DFT results

Formula  Space group  Functional  Remark  Net moment per formula unit [μB]
Fe2YGeSi  I4mm  r²SCAN  -  5.13
Mn2GeAl  P4/mmm  GGA-PBEsol  other calculations of this phase find no net moment  2.54
NiSc2O4  Pnma  r²SCAN+U  the magnetic order is undecided  0.00
Cu4MgO3  Immm  r²SCAN  -  0.00